Simulation summary

Q: What does DFT (PBEsol) give for CdLi<sub>6</sub>O<sub>24</sub>SbV<sub>5</sub>Zn<sub>5</sub> in P1?
A: The total magnetic moment is 0.00 μB/formula unit.

Task: estimate the DFT (r2SCAN) result for Ag2ZnSnSeS3 in Cm.
Answer: total magnetic moment per formula unit 0.00 μB

Q: What does r²SCAN+U give for MnO<sub>11</sub>P<sub>4</sub> in P-1?
A: The net moment is 0.00 μB/formula unit.

Task: estimate the r²SCAN+rVV10 result for Bi<sub>2</sub>Hf<sub>4</sub>NbRh in I4/mcm.
Answer: net moment per formula unit 0.00 μB

Task: estimate the rMS-RPBEl result for Fe<sub>2</sub>NiPd in I4/mmm.
Answer: magnetic moment per formula unit 6.73 μB

Q: What does DFT (r2SCAN) give for chalcopyrite MgP<sub>2</sub>Sn?
A: The net moment per formula unit is 0.00 μB.

Task: estimate the r²SCAN+rVV10 result for AcNaSb<sub>2</sub>Te in P4/nmm.
Answer: total magnetic moment per formula unit 0.00 μB

Task: estimate the r²SCAN+rVV10 result for AgBiSe2 in P21/m.
Answer: total magnetic moment 0.00 μB per formula unit

Task: estimate the DFT (r2SCAN) result for Ca2RuGa3 in P63/mmc.
Answer: net magnetic moment 0.00 μB per formula unit

Q: What does r²SCAN+U give for Li4CrW3O12 in P1?
A: The total magnetic moment is 0.00 μB per formula unit.

Q: What does DFT (r2SCAN) give for AlGePt in F-43m?
A: The net magnetic moment is 0.00 μB per formula unit.

Task: estimate the r²SCAN+rVV10 result for Ge<sub>2</sub>O<sub>6</sub>Zr in Pbcn.
Answer: total spin moment per formula unit 0.00 μB

Task: estimate the DFT (PBEsol) result for FePtNi3 in Cm (remark: another spin order may be lower).
Answer: net magnetic moment 4.8 μB/formula unit

Task: estimate the DFT (r2SCAN) result for Cs2AsP2 in Fmmm.
Answer: total magnetic moment 0.00 μB per formula unit

Q: What does DFT (r2SCAN) give for Ag<sub>2</sub>AsIn<sub>3</sub>S<sub>4</sub> in Cmc2<sub>1</sub>?
A: The magnetic moment per formula unit is 0.00 μB.

Q: What does r²SCAN+U give for cubic perovskite O<sub>3</sub>RbU?
A: The net magnetic moment per f.u. is 0.00 μ_B.

Task: estimate the DFT (r2SCAN) result for CoFe<sub>3</sub>Ni<sub>5</sub>Pt<sub>3</sub> in Pmm2 (remark: another spin order may be lower).
Answer: net moment per formula unit 16.70 μB

Task: estimate the DFT (r2SCAN) result for Al<sub>3</sub>C<sub>4</sub>Ti<sub>2</sub> in P6<sub>3</sub>/mmc.
Answer: magnetic moment per formula unit 0.00 μB

Task: estimate the DFT (r2SCAN) result for Al<sub>7</sub>FeO<sub>28</sub>Si<sub>8</sub> in P1 (remark: the magnetic order is undecided).
Answer: magnetic moment 5.00 μB/formula unit

Task: estimate the DFT (r2SCAN) result for CrIrMoRh in Pmmm.
Answer: magnetic moment 1.58 μB/formula unit

Task: estimate the SCAN result for P3-NaS<sub>2</sub>V (remark: not the ground state).
Answer: net magnetic moment 2.0 μB/formula unit

Task: estimate the SCAN+rVV10 result for Fe<sub>2</sub>MnNi<sub>3</sub> in P4/mmm (remark: another spin order may be lower).
Answer: net magnetic moment 10.85 μB per formula unit

Q: What does r²SCAN+rVV10 give for AlNaTe<sub>2</sub> in I4/mcm?
A: The total magnetic moment is 0.00 μB/formula unit.

Task: estimate the DFT (r2SCAN) result for CoMnY in Imma.
Answer: magnetic moment 3.92 μB per formula unit

Task: estimate the PBE0 result for normal spinel Mg<sub>2</sub>O<sub>4</sub>Ti in Fd-3m.
Answer: total spin moment per formula unit 0.00 μB

Q: What does DFT (r2SCAN) give for CdPtS3 in R-3?
A: The net magnetic moment is 0.00 μB/formula unit.

Q: What does r²SCAN+rVV10 give for AsGd<sub>2</sub>Sb in R-3m?
A: The magnetic moment is 0.00 μB per formula unit.

Task: estimate the DFT (PBE) result for Se<sub>5</sub>TaV in I4mm.
Answer: total magnetic moment per formula unit 0.28 μB

Task: estimate the DFT (r2SCAN) result for Fe<sub>2</sub>Mn<sub>5</sub>Se<sub>8</sub> in P-42m.
Answer: magnetic moment 15.0 μB/formula unit

Q: What does LDA+SOC give for AsMn<sub>3</sub>Sn in P-4m2?
A: The total magnetic moment is 0.00 μB per formula unit.

Task: estimate the DFT (r2SCAN) result for NbTaTi in I4mm.
Answer: net magnetic moment 0.00 μB/formula unit

Task: estimate the DFT (r2SCAN) result for NiV<sub>2</sub> in P4/nmm.
Answer: magnetic moment 0.00 μB per formula unit